Simulation summary

Task: estimate the r2SCAN+rVV10 result for hexagonal CrW3S8 in No. 187 (at 300 K) (remark: metallic, and in good metals electrons carry most of the heat; the lattice part leaves out scattering by electrons, so may be too high).
Answer: lattice thermal conductivity 110 W/m·K, lattice thermal conductivity κ_l in the absence of isotopic disorder 140 W/m·K, lattice thermal conductivity at a grain size of 100 nm 29 W/m·K, lattice contribution to the thermal diffusivity 56 mm²/s, constant-volume heat capacity 1.96 MJ/(m³ K) and anharmonic phonon line width in % of frequency (heat-capacity-weighted average) 0.20